Computed values

When Zn8Ir4Sr [#139] is calculated with r²SCAN, the calculated band gap with spin-orbit coupling is 0.00 eV.

We ran r²SCAN on InZn8Au6 [#148] and found that its reflectance (450 nm) is 62 %, its reflectance (550 nm) is 63 %, its reflectance (633 nm) is 69 % and its reflectance (650 nm) is 69 %.

When Pt2HfMgSr [#119] is calculated with GGA-PBEsol, the bulk modulus is 93 GPa.

We ran r²SCAN on BeCl2 [#142] and found that its bulk over shear modulus is 1.13, its longitudinal sound speed is 3.30 km/s, its transverse sound speed is 2.11 km/s, its mean sound speed is 2.32 km/s, its Debye temperature is 246 K and its minimum lattice thermal conductivity is 0.53 W/(m K).

We ran HSE06 on YbNdS3 [#63] (remark: 4f levels left out) and found that its calculated least direct gap is 1.78 eV.

When Lu3AgO6 [P-1] is calculated with HSE06, the calculated band gap is 2.19 eV.

We ran r²SCAN on Au2PdMg4Li [#166] and found that its nearest neighbours (Mg–Pd) is 2.73 Å, its nearest neighbours (Mg–Au) is 2.75 Å and its nearest neighbours (Li–Mg) is 2.83 Å.

We ran r2SCAN + SOC on InBi3Te6 [#160] (remark: The undoped crystal's own electrons and holes change the coefficient by 10 μV/K or more up to 10¹⁹ per cm³ at 300 K, up to 10²⁰ at 600 K and up to 10²⁰ at 900 K, and the second set's often at heavier doping and lower temperature too. Those values, of which some even have their sign reversed, hang on the gap, and on giving electrons and holes the same relaxation time. r2SCAN usually makes a gap too narrow. HSE06 gives these bands a gap of 0.03 eV) and found that its undoped conductivity over relaxation time (a, 300 K) is 0.99 ×10¹⁸ per Ω m s, its undoped conductivity over relaxation time (a, 600 K) is 2.7 ×10¹⁸ per Ω m s, its undoped conductivity over relaxation time (a, 900 K) is 5.0 ×10¹⁸ per Ω m s, its undoped conductivity over relaxation time (c, 300 K) is 0.22 ×10¹⁸ per Ω m s and its undoped conductivity over relaxation time (c, 600 K) is 0.52 ×10¹⁸ per Ω m s.